DFT results

In2AlN3 [Cm] was studied in HSE06@PBE, where its theoretical Eg (direct) equals 1.581 eV.
Within r2SCAN, Tutton salt Rb2Mg(SeO4)2·6H2O is found to have a Rb-site Vzz of 2.05 ×10²¹ V/m², an EFG asymmetry (Rb) of 0.75, an abs(CQ) for Rb of 6.63 MHz, a highest Rb NQR frequency of 3.62 MHz, a Mg-site Vzz of -0.99 ×10²¹ V/m² and an EFG asymmetry (Mg) of 0.37.
Cd6TiO8 [Fm-3m] was studied in r2SCAN, where its me* equals 0.22 mₑ.
Within r2SCAN+rVV10, thorium oxytelluride (ThOTe) [P4/nmm] (at 600 K) is found to have a median speed of heat-carrying phonons along the lowest-κ direction of 1.1 km/s and a median lifetime of heat-carrying phonons along the direction of lowest thermal conductivity of 5.2 ps.
Within r2SCAN, Sr2MgAl3Ge4 [P-4m2] is found to have a lightness (L*) of 74, a color coordinate a* of -1, a b* (CIELAB color) of -9 and a CIELAB chroma C* of 9.
MnFe2F6 [P42/mnm] was studied in r2SCAN+U shifted to the HSE06 gap, where its refractive index at 589 nm (E ⊥ c) equals 1.55 and its n (E ∥ c, λ = 589 nm) equals 1.56.
Within r2SCAN, PbInGaF6 [P312] is found to have a number of 6s electrons per lead atom in filled states of 1.9, a VBM-referenced center of mass of the occupied Pb 6s partial DOS of -5.61 eV, a number of 6p electrons per lead atom in filled states of 0.6, a VBM-referenced center of mass of the occupied Pb 6p partial DOS of -4.32 eV, a number of 5s electrons per indium atom in filled states of 1.9 and a VBM-referenced center of mass of the occupied In 5s partial DOS of -0.95 eV.
CsVOCl4 [C2] was studied in r2SCAN+rVV10, where its effective hole mass along the crystallographic c axis equals 1.6 mₑ, its mh* (⊥ bc plane) equals 6.0 mₑ and its mh* along b equals 19 mₑ.
Within r2SCAN+U, NiNpSn2O8 [Cmmm] is found to have a maximum integrated spin magnetization within an atomic sphere of 1.72 Bohr magnetons.
Within r2SCAN+rVV10, Sr2PtAs3 [Fmmm] is found to have an imaginary dielectric function ε2 (interband only) at 0.5 eV of 22, an imaginary dielectric function ε2 (interband only) at 0.75 eV of 16, an imaginary dielectric function ε2 (interband only) at 1 eV of 8.0, an imaginary dielectric function ε2 (interband only) at 1.25 eV of 8.6, an imaginary dielectric function ε2 (interband only) at 1.5 eV of 9.3 and an imaginary dielectric function ε2 (interband only) at 2 eV of 12.
Within r2SCAN, Sr6Ga2RuO12 [C2/m] is found to have a shortest Ru–O bond length of 1.90 Å, a shortest Ga–O bond length of 1.92 Å and a shortest Sr–O bond length of 2.44 Å.
Within r2SCAN, Li2U3O7(PO4)2 [I41/amd] is found to have a largest ωLO among the polar modes of 1089 cm-1.
Cl_O in MgTeO4 [P2/c] (site 4g at 0.24 0.12 0.59) was studied in r2SCAN with HSE06 band edges (remark: further charges may be stable), where its unpaired-spin count for q = +1 equals 0.00 and its unpaired-spin count for q = 0 equals 1.
Within MACE-MPA-0 (machine-learned potential), La2InGe2 [P4/mbm] is found to have a C44 of 47.47 GPa, an isotropic Poisson ratio (VRH) of 0.279, a polycrystalline longitudinal sound velocity of 3.914 km/s, a transverse elastic wave velocity in the polycrystal of 2.168 km/s and a Debye temperature (elastic) of 241.5 K.
Within r2SCAN, PtSe [P42/m] is found to have a ΔE(VB1–VB2) of 0.00 eV.
Within rSCAN, AlPSnS [P3m1] (remark: doubtful: it includes the strain energy of another functional's geometry) is found to have a ΔEf of -0.49 eV atom⁻¹.